Simulation summary

CsCuO(110) with a neodymium hexaboride (111) overlayer was studied in r²SCAN+rVV10 with HSE06 band edges (remark: this method failed a lab check: a barrier's change between two metals on one substrate; 4f levels left out), where its barrier height Φ_Bn equals 1.52 eV and its barrier height Φ_Bp equals 0.67 eV.

sulvanite copper niobium selenide (space group #215) was studied in r²SCAN, where its shear modulus G equals 24.9 GPa, its Young's modulus E equals 61.4 GPa, its lateral contraction ratio ν equals 0.23, its density equals 5.48 g/cc, its bulk modulus B equals 38.3 GPa and its universal anisotropy index A^U equals 0.28.

Within r²SCAN, Gd5Sn3O (space group I4/mcm) is found to have a shear modulus G of 42.9 GPa, a Young's modulus E of 106 GPa, a lateral contraction ratio ν of 0.24, a density of 8.09 g/cc, a bulk modulus B of 67.4 GPa and a universal anisotropy index A^U of 0.14.

Within r²SCAN, tetragonal ordered BaPt2Sn1.5Ge0.5 (space group #115) is found to have a ħω_p of 4.17 eV, an RMS Fermi velocity of 5.81 ×10⁵ m/s, a ρλ of 17.0 ×10⁻¹⁶ Ω m², a lowest free-carrier plasma energy of 2.32 eV, a largest principal plasma frequency of 4.83 eV and a ρ_0λ along the best axis of 12.5 ×10⁻¹⁶ Ω m².